Fe$_{3}$TiO$_{6}$ [#8] | r2SCAN+U | heat of formation -2.03 eV per atom
NaPrGeTeS$_{2}$ [#156] | r2SCAN+rVV10 | heat of formation -1.32 eV per atom
Ti$_{3}$MoB$_{4}$ [#6] | DFT (r2SCAN) | heat of formation -0.89 eV per atom
ScCo$_{2}$AlGa [#65], m/n superlattice, m = 1, n = 1 | PET-OMat-S (machine-learned potential) | heat of formation -0.30 eV per atom
VSn$_{2}$ [#70] | DFT-PBEsol | heat of formation -0.14 eV per atom
Y2Ir2Ge [C2/c] | DFT (r2SCAN) | heat of formation -0.95 eV per atom
Au$_{2}$CdSnS$_{4}$ [#121] | hybrid DFT (HSE06) | heat of formation -0.25 eV per atom
ordered AlTe$_{0.75}$S$_{0.25}$ [#221] | DFT (r2SCAN) | heat of formation -0.22 eV per atom
Zr$_{2}$AuC [#63] | DFT (r2SCAN) | heat of formation -0.83 eV per atom
MnFe2Ni8 [C2/m] | TM (remark: doubtful: it includes the strain energy of another functional's geometry) | heat of formation -0.07 eV per atom
CuMn$_{3}$Cr$_{8}$Se$_{16}$ [#160] | DFT (r2SCAN) | heat of formation -0.85 eV per atom
W3Mo [P2/m] | DFT (r2SCAN) | heat of formation 0.00 eV per atom
LaYMg$_{14}$ [#187] | DFT (r2SCAN) | heat of formation 0.02 eV per atom
Ba$_{7}$Sr$_{8}$BiO$_{2}$(O$_{2}$)$_{15}$ [#1] | DFT (r2SCAN) | heat of formation -1.97 eV per atom
RhIr3ZnB3 [Pmmm] | DFT (r2SCAN) | heat of formation -0.33 eV per atom
SnSiGe2 [P3m1] | PET-OMat-S (machine-learned potential) | heat of formation 0.09 eV per atom